First-principles data

## Ta5Se2 (I4/mmm, No. 139)
r2SCAN+D4 results
unit cell volume (Z = 2): 266.0 Å³

## ordered AlP0.5Sb0.5 (P-4m2, No. 115)
PET-OMat-S (machine-learned potential) results
unit cell volume: 100.8 Å³
number of atoms in the cell: 4

## face-centered cubic Al
PBE results
unit cell volume: 65.31 Å³
number of atoms in the cell: 4

## Ag9Lu11F42 (P4/m, No. 83)
HSE06 results
unit cell volume: 853.1 Å³
number of atoms in the cell: 62
volume per atom: 13.76 Å³

## InGaO3 (C2/m)
MACE-MPA-0 (machine-learned potential) results
unit cell volume: 239.8 Å³
number of formula units Z: 4

## Sc2O2Te (P-3m1)
PBEsol results
unit cell volume: 77.30 Å³
number of formula units Z: 1

## GeP (R3m, No. 160)
r2SCAN+D3(BJ) results
unit cell volume (hexagonal axes, Z = 6): 259.9 Å³

## Ni2CoGe3 (P6_3/mmc, No. 194)
r2SCAN results
unit cell volume (Z = 2): 163.7 Å³